formula & space group & theory & permittivity at 633 nm (ε1) & permittivity at 633 nm (ε2) \\
\hline
Ga$_2$AgSr$_3$ & Cmmm, No. 65 & r2SCAN & -8.1 & 9.5 \\
BaAg6P2 & P4/mmm & r2SCAN & -0.46 & 9.4 \\
Bi$_6$Y$_5$Ca & C2/m, No. 12 & r²SCAN+rVV10 & 6.1 & 9.4 \\
Zr$_2$B$_3$ & Cmcm, No. 63 & r2SCAN & 5.7 & 19 \\
La4SnSb2Te & I-4m2 & r²SCAN+rVV10 & 7.4 & 9.6 \\
MnGdB$_4$ & Pbam, No. 55 & r2SCAN & 6.9 & 16 \\
NiMg$_5$La & Cmcm, No. 63 & r2SCAN & -11 & 22 \\
SrAg3In4 & P4/mmm & r2SCAN & -16 & 13 \\